Formula	Symmetry	Method	Result
hexagonal Ba3In2Ga3	P63/mmc	r2SCAN meta-GGA	cell volume 489.1 Å³; number of formula units Z 2; volume per atom 30.57 Å³
rhombohedral Ru2CO	R3m	PET-OMAD-S (machine-learned potential)	cell volume (hexagonal axes, 12 atoms) 124.3 Å³
rhombohedral CsLi2AsBr6	R-3	r²SCAN+D3(BJ)	cell volume (hexagonal axes, 30 atoms) 1004 Å³
orthorhombic La2YGe6	Pmm2	r2SCAN meta-GGA	cell volume (Z = 1) 208.9 Å³
orthorhombic SrMg2Ti2O7	Imm2	r²SCAN+rVV10	cell volume (24 atoms) 263.5 Å³
tetragonal Rb5PCl2	P4/mmm	DFT (PBEsol)	cell volume 441.5 Å³; number of atoms in the cell 8
monoclinic silver antimony sulfide	C2/c	r²SCAN+D4	cell volume (Z = 8) 750.1 Å³; volume per atom 23.44 Å³
Ga4Al3Sb2As5	Imm2	DFT (PBEsol)	cell volume 684.5 Å³; number of formula units Z 2; volume per atom 24.45 Å³